Calculated properties

| compound | symmetry | theory | result |
|---|---|---|---|
| RbZn$_{2}$Sb$_{2}$ | I4/mmm, #139 | r2SCAN | unit-cell volume (Z = 2) 289.6 Å³ |
| Fe$_{9}$Al$_{2}$Zn | P$\bar{3}$m1, #164 | MACE-MPA-0 (machine-learned potential) | cell volume 143.7 Å³; number of formula units Z 1 |
| WSnPt$_{2}$S$_{8}$ | C2/m, #12 | PET-OMat-S (machine-learned potential) | cell volume (24 atoms) 533.6 Å³ |
| Zr2TiWS8 | P-3m1 | r²SCAN+D3(BJ) | unit cell volume 245.6 Å³; number of formula units Z 1; volume per atom 20.46 Å³ |
| LaLuP2 | P4/mmm | HSE06 | unit cell volume 98.71 Å³; number of atoms in the cell 4; volume per atom 24.68 Å³ |
| Ga$_{2}$Sc$_{3}$InN$_{6}$ | Cm, #8 | PET-OMAD-S (machine-learned potential) | unit cell volume 261.6 Å³; number of atoms in the cell 24 |
| CsTlSn$_{2}$Se$_{6}$ | P1, #1 | HSEsol | conventional cell volume (Z = 1) 321.9 Å³; volume per atom 32.19 Å³ |
| Li$_{3}$Ag$_{3}$In$_{2}$Al$_{4}$Se$_{12}$ | I$\bar{4}$, #82 | PBEsol | unit cell volume (48 atoms) 1171 Å³ |